Simulation summary

Compound	Space group	Method	Result
CaSnSe2	P4/mmm, tetragonal	r2SCAN+rVV10	PDOS(E_F) of calcium 3d orbitals per eV per atom of Ca 0.00; PDOS(E_F) of tin 5s orbitals per eV per atom of Sn 0.001; PDOS(E_F) of tin 5p orbitals per eV per atom of Sn 0.006; PDOS(E_F) of selenium 4p orbitals per eV per atom of Se 0.001
Mg8GaSn2	C2/m, monoclinic	r2SCAN meta-GGA	PDOS(E_F) of gallium 4s orbitals per eV per atom of Ga 0.073; PDOS(E_F) of gallium 4p orbitals per eV per atom of Ga 0.22; PDOS(E_F) of tin 5s orbitals per eV per atom of Sn 0.043; PDOS(E_F) of tin 5p orbitals per eV per atom of Sn 0.22
Y2IrSn2	C2/m, monoclinic	r2SCAN meta-GGA	PDOS(E_F) of yttrium 4d orbitals per eV per atom of Y 0.54; PDOS(E_F) of iridium 5d orbitals per eV per atom of Ir 0.35; PDOS(E_F) of tin 5s orbitals per eV per atom of Sn 0.020; PDOS(E_F) of tin 5p orbitals per eV per atom of Sn 0.25
ScZrRu2	Fm-3m, cubic	r2SCAN meta-GGA	PDOS(E_F) of scandium 3d orbitals per eV per atom of Sc 0.24; PDOS(E_F) of zirconium 4d orbitals per eV per atom of Zr 0.35; PDOS(E_F) of ruthenium 4d orbitals per eV per atom of Ru 0.26
TiNbCu2Ge4	P4mm, tetragonal	r2SCAN meta-GGA	PDOS(E_F) of titanium 3d orbitals per eV per atom of Ti 0.54; PDOS(E_F) of niobium 4d orbitals per eV per atom of Nb 0.41; PDOS(E_F) of copper 3d orbitals per eV per atom of Cu 0.049; PDOS(E_F) of germanium 4s orbitals per eV per atom of Ge 0.007; PDOS(E_F) of germanium 4p orbitals per eV per atom of Ge 0.10
AuTi4S8	F-43m	r2SCAN meta-GGA	PDOS(E_F) of gold 5d orbitals per eV per atom of Au 0.063; PDOS(E_F) of titanium 3d orbitals per eV per atom of Ti 1.33; PDOS(E_F) of sulfur 3p orbitals per eV per atom of S 0.098
BaSr2As6	Cmmm, orthorhombic	r2SCAN+rVV10	PDOS(E_F) of barium 5d orbitals per eV per atom of Ba 0.29; PDOS(E_F) of strontium 4d orbitals per eV per atom of Sr 0.14; PDOS(E_F) of arsenic 4s orbitals per eV per atom of As 0.018; PDOS(E_F) of arsenic 4p orbitals per eV per atom of As 0.31
Y6PaO12	R-3, rhombohedral	r2SCAN meta-GGA	PDOS(E_F) of yttrium 4d orbitals per eV per atom of Y 0.041; PDOS(E_F) of protactinium 6d orbitals per eV per atom of Pa 0.015; PDOS(E_F) of protactinium 5f orbitals per eV per atom of Pa 0.22; PDOS(E_F) of oxygen 2p orbitals per eV per atom of O 0.81
Ca3Ag9In2	Immm	r2SCAN meta-GGA	PDOS(E_F) of calcium 3d orbitals per eV per atom of Ca 0.37; PDOS(E_F) of silver 4d orbitals per eV per atom of Ag 0.040; PDOS(E_F) of indium 5s orbitals per eV per atom of In 0.069; PDOS(E_F) of indium 5p orbitals per eV per atom of In 0.83
CaMg2Rh3O8	R3m, rhombohedral	r2SCAN meta-GGA	PDOS(E_F) of calcium 3d orbitals per eV per atom of Ca 0.014; PDOS(E_F) of rhodium 4d orbitals per eV per atom of Rh 0.26; PDOS(E_F) of oxygen 2p orbitals per eV per atom of O 0.050
ScZnSn2	P4/mmm, tetragonal	r2SCAN meta-GGA	PDOS(E_F) of scandium 3d orbitals per eV per atom of Sc 0.65; PDOS(E_F) of zinc 3d orbitals per eV per atom of Zn 0.006; PDOS(E_F) of tin 5s orbitals per eV per atom of Sn 0.076; PDOS(E_F) of tin 5p orbitals per eV per atom of Sn 0.31
WRh5	Cmmm, orthorhombic	r2SCAN meta-GGA	PDOS(E_F) of tungsten 5d orbitals per eV per atom of W 0.35; PDOS(E_F) of rhodium 4d orbitals per eV per atom of Rh 0.71
V2Pd8Au	C2/m, monoclinic	r2SCAN meta-GGA	PDOS(E_F) of vanadium 3d orbitals per eV per atom of V 1.53; PDOS(E_F) of palladium 4d orbitals per eV per atom of Pd 0.43; PDOS(E_F) of gold 5d orbitals per eV per atom of Au 0.19
RaLaCl4	C2/c, monoclinic	r2SCAN+rVV10	PDOS(E_F) of radium 6d orbitals per eV per atom of Ra 0.010; PDOS(E_F) of lanthanum 5d orbitals per eV per atom of La 0.18; PDOS(E_F) of lanthanum 4f orbitals per eV per atom of La 0.14; PDOS(E_F) of chlorine 3p orbitals per eV per atom of Cl 0.002
Ti4Co3Ir	R-3m	r2SCAN meta-GGA	PDOS(E_F) of titanium 3d orbitals per eV per atom of Ti 0.93; PDOS(E_F) of cobalt 3d orbitals per eV per atom of Co 0.25; PDOS(E_F) of iridium 5d orbitals per eV per atom of Ir 0.14
Mg2HfZr2	I4/mmm, tetragonal	r2SCAN meta-GGA	PDOS(E_F) of hafnium 5d orbitals per eV per atom of Hf 0.41; PDOS(E_F) of zirconium 4d orbitals per eV per atom of Zr 1.03
L12 TaRh3	Pm-3m, cubic	r2SCAN meta-GGA	PDOS(E_F) of tantalum 5d orbitals per eV per atom of Ta 0.18; PDOS(E_F) of rhodium 4d orbitals per eV per atom of Rh 0.49
Y3Au2Zn9	Immm, orthorhombic	r2SCAN meta-GGA	PDOS(E_F) of yttrium 4d orbitals per eV per atom of Y 1.03; PDOS(E_F) of gold 5d orbitals per eV per atom of Au 0.065; PDOS(E_F) of zinc 3d orbitals per eV per atom of Zn 0.009
LaRh5Ge2	Immm, orthorhombic	r2SCAN meta-GGA	PDOS(E_F) of lanthanum 5d orbitals per eV per atom of La 0.31; PDOS(E_F) of lanthanum 4f orbitals per eV per atom of La 0.076; PDOS(E_F) of rhodium 4d orbitals per eV per atom of Rh 0.71; PDOS(E_F) of germanium 4s orbitals per eV per atom of Ge 0.059; PDOS(E_F) of germanium 4p orbitals per eV per atom of Ge 0.23
Lu5Zr3Ni16As12	P-62m	r2SCAN meta-GGA	PDOS(E_F) of lutetium 5d orbitals per eV per atom of Lu 0.32; PDOS(E_F) of lutetium 4f orbitals per eV per atom of Lu 0.002; PDOS(E_F) of zirconium 4d orbitals per eV per atom of Zr 0.68; PDOS(E_F) of nickel 3d orbitals per eV per atom of Ni 0.63; PDOS(E_F) of arsenic 4s orbitals per eV per atom of As 0.014; PDOS(E_F) of arsenic 4p orbitals per eV per atom of As 0.26
Sc2IrSn	P4/mmm	r2SCAN meta-GGA	PDOS(E_F) of scandium 3d orbitals per eV per atom of Sc 0.76; PDOS(E_F) of iridium 5d orbitals per eV per atom of Ir 0.16; PDOS(E_F) of tin 5s orbitals per eV per atom of Sn 0.045; PDOS(E_F) of tin 5p orbitals per eV per atom of Sn 0.25
Sr2CaRh2	Immm	r2SCAN meta-GGA	PDOS(E_F) of strontium 4d orbitals per eV per atom of Sr 0.33; PDOS(E_F) of calcium 3d orbitals per eV per atom of Ca 0.20; PDOS(E_F) of rhodium 4d orbitals per eV per atom of Rh 0.37
LaMg2Rh2	I4/mmm, tetragonal	r2SCAN meta-GGA	PDOS(E_F) of lanthanum 5d orbitals per eV per atom of La 0.46; PDOS(E_F) of lanthanum 4f orbitals per eV per atom of La 0.040; PDOS(E_F) of rhodium 4d orbitals per eV per atom of Rh 0.42
PdPtCu3	C2/m, monoclinic	r2SCAN meta-GGA	PDOS(E_F) of palladium 4d orbitals per eV per atom of Pd 0.41; PDOS(E_F) of platinum 5d orbitals per eV per atom of Pt 0.62; PDOS(E_F) of copper 3d orbitals per eV per atom of Cu 0.14